{"compound": "Fe₃Co", "space_group": "P4/mmm, #123", "method": "r2SCAN", "maximum local magnetic moment [Bohr magnetons]": 2.90, "magnetization [T]": 2.50, "absolute value of the spin polarization at E_F [%]": 22, "energy gain of the FM state over the most stable alternative spin configuration [meV per magnetic atom]": 324.3, "lab value": "Fe3Co (phase not stated): saturation magnetisation 2.504 T (298 K)"}
{"compound": "MnFe₃", "space_group": "Imm2, #44", "method": "r2SCAN", "intensity reflection coefficient at 450 nm [%]": 51, "intensity reflection coefficient at 550 nm [%]": 53, "intensity reflection coefficient at 633 nm [%]": 53, "intensity reflection coefficient at 650 nm [%]": 53}
{"compound": "Li₆NBr₃", "space_group": "Ibca, #73", "system": "antisite nitrogen on the bromine sublattice, site 8e at 0 0.25 0.14", "method": "r2SCAN with HSE06 band edges", "remark": "further charges may be stable", "zero-phonon line (ZPL) for hole capture at q = -2 [eV]": 2.43, "lattice reorganization energy λ (h⁺ capture, initial q = -2) [eV]": 0.84, "⟨ħω⟩ (h⁺ capture, initial q = -2) [meV]": 55, "lower limit on the Huang–Rhys factor for hole capture by a center of charge -2": 15.3, "classical activation energy for non-radiative capture of a hole by the defect with charge -2 [eV]": 0.76, "PL peak position for radiative hole capture by the -2 charge state [eV]": 1.59}
{"compound": "LaNbO₄", "space_group": "P2/c, #13", "method": "r2SCAN", "first moment of the normalized lanthanum partial phonon density of states [cm⁻¹]": 141, "first moment of the normalized niobium partial phonon density of states [cm⁻¹]": 259, "first moment of the normalized oxygen partial phonon density of states [cm⁻¹]": 415}
{"compound": "Na₅Ni₂(CO₃)₂(PO₄)₂", "space_group": "Pm, #6", "method": "r2SCAN+U", "number of electrons in occupied 2p states per O atom": 5.0, "occupied O 2p band center relative to the valence band maximum [eV]": -3.27}
{"compound": "K₂ZnH₄", "space_group": "Pnma, #62", "method": "r2SCAN", "specific heat c_v at 298 K [kJ/(kg K)]": 0.754}
{"compound": "1T-Sc₂CCl₂", "method": "r2SCAN+rVV10", "mean net atomic charge of Sc from Bader analysis [e]": 1.82, "mean net atomic charge of C from Bader analysis [e]": -2.17, "mean net atomic charge of Cl from Bader analysis [e]": -0.73}
{"compound": "La₃Ni₈Al", "space_group": "R3m, #160", "method": "r2SCAN", "average interband contribution to Im(ε) in the 800–2500 nm range": 43}
{"compound": "As₂Te₂Se", "space_group": "R3̄m, #166", "system": "temperature: 600, bands: hse06, carriers: electrons, doping: 19", "method": "strained cells' stresses (r2SCAN+rVV10)", "longitudinal modulus M passed to AMSET [GPa]": 67}
{"compound": "CsHgIn₂Br₈", "space_group": "R3̄, #148", "method": "r2SCAN+rVV10", "In–Br nearest-neighbor distance [angstrom]": 2.52, "Hg–Br nearest-neighbor distance [angstrom]": 3.08, "Cs–Br nearest-neighbor distance [angstrom]": 3.82}
{"compound": "C6H9BrN2O6P2", "space_group": "P-1", "method": "r2SCAN+rVV10", "elastic stiffness constant C45 [GPa]": -2.7, "elastic stiffness constant C46 [GPa]": -6.1, "elastic stiffness constant C56 [GPa]": 1.6}
{"compound": "CaGaIrO₆", "space_group": "P3̄1c, #163", "method": "r2SCAN", "largest local spin moment inside an integration sphere [Bohr magnetons]": 0.66}
{"compound": "TaNi₂Rh", "space_group": "Amm2, #38", "method": "r2SCAN", "Ta 5d contribution to N(E_F) in states per eV per Ta atom": 0.23, "Ni 3d contribution to N(E_F) in states per eV per Ni atom": 0.28, "Rh 4d contribution to N(E_F) in states per eV per Rh atom": 0.21}
{"compound": "Hf6FePt2", "space_group": "Amm2", "method": "r2SCAN", "Hf 5d contribution to N(E_F) in states per eV per Hf atom": 0.91, "Fe 3d contribution to N(E_F) in states per eV per Fe atom": 0.49, "Pt 5d contribution to N(E_F) in states per eV per Pt atom": 0.20}
{"compound": "orthorhombic NiGe", "space_group": "Pnma", "method": "G₀W₀@r2SCAN", "G0W0 quasiparticle lifetime of electrons 2 eV above the Fermi level [fs]": 9.1, "electron inelastic mean free path λ at 2 eV in the G0W0 approximation [nm]": 7.4, "electron inelastic mean free path λ at 5 eV in the G0W0 approximation [nm]": 1.7, "G0W0 quasiparticle lifetime of holes 2 eV below the Fermi level [fs]": 9.4, "G0W0 hole inelastic mean free path at 2 eV [nm]": 1.0}
{"compound": "KPbVO₅", "space_group": "C2/c, #15", "method": "r2SCAN", "number of electrons in occupied 3d states per V atom": 2.9, "occupied V 3d band center relative to the valence band maximum [eV]": -2.74, "number of electrons in occupied 2p states per O atom": 4.9, "occupied O 2p band center relative to the valence band maximum [eV]": -1.65}
{"compound": "Rb₂Ni₂PuS₄", "space_group": "C2/m, #12", "method": "HSE06", "calculated band gap in one spin channel [eV]": 3.49}
{"compound": "Rb₂Sn₂O₃", "space_group": "R3̄m, #166", "method": "HSE06 + spin-orbit coupling", "a-axis Seebeck coefficient α_a (undoped, T = 900 K) [uV/K]": 233, "thermoelectric power of the undoped crystal parallel to the c axis at 900 K [uV/K]": 243}
{"compound": "Fe₇Pt", "space_group": "Im3̄m, #229", "method": "r2SCAN + spin-orbit coupling", "total spin magnetisation (μ₀M_spin) [T]": 2.34}
{"compound": "Ca₆IrTe₂", "space_group": "P6̄2m, #189", "method": "r2SCAN+rVV10", "hyperbolic bandwidth [eV]": 0.05, "average interband contribution to Im(ε) in the 800–2500 nm range": 21}
{"compound": "Ag₂InGaTe₂Se₂", "space_group": "C2, #5", "method": "HSE06 + spin-orbit coupling", "undoped electrical conductivity over relaxation time along the best-conducting direction at 600 K [×10¹⁸ per Ω m s]": 0.00021, "undoped electrical conductivity over relaxation time along the best-conducting direction at 900 K [×10¹⁸ per Ω m s]": 0.010, "undoped electrical conductivity over relaxation time along the second principal axis at 600 K [×10¹⁸ per Ω m s]": 0.00020, "undoped electrical conductivity over relaxation time along the second principal axis at 900 K [×10¹⁸ per Ω m s]": 0.0098, "intrinsic conductivity per relaxation time σ/τ at 600 K along the least conductive axis [×10¹⁸ per Ω m s]": 0.00018, "intrinsic conductivity per relaxation time σ/τ at 900 K along the least conductive axis [×10¹⁸ per Ω m s]": 0.0089}
{"compound": "CaTe₂", "space_group": "Pa3̄, #205", "system": "tellurium-site vacancy", "method": "DD-RSH-CAM", "(2+/0) transition level above the valence band [eV]": 0.42, "(2+/0) transition level below the conduction band [eV]": 2.54}
{"compound": "CaRhCu₄", "space_group": "F4̄3m, #216", "method": "r2SCAN", "nearest-neighbour spacing d(Cu–Cu) [angstrom]": 2.45, "Ca–Cu nearest-neighbor distance [angstrom]": 2.89, "Rh–Cu nearest-neighbor distance [angstrom]": 2.89}
{"compound": "MgZn2-type HoTc₂", "method": "r2SCAN", "bulk modulus B_0 [GPa]": 180}